Zr₆CrRu₅ [Immm, orthorhombic], 99Ru nuclear gamma resonance (NGR) spectrum by DFT-r2SCAN -> mean IS (vs. metallic Ru) -0.03 mm/s